First-principles data

With r2SCAN, we obtain for Cu2Nb8O21 in No. 12 a vibrational free energy F_vib at T = 50 K of 70 meV per atom, a vibrational free energy F_vib at T = 100 K of 69 meV per atom, a vibrational free energy F_vib at T = 200 K of 61 meV per atom, a vibrational free energy F_vib at T = 298 K of 45 meV per atom, a vibrational free energy F_vib at T = 600 K of -37 meV per atom and a vibrational free energy F_vib at T = 1000 K of -201 meV per atom.
Calculations on CuAm2(SO4)2(TeO3)2 in No. 2 with HSE06 yield a calculated bandgap energy of 3.40 eV.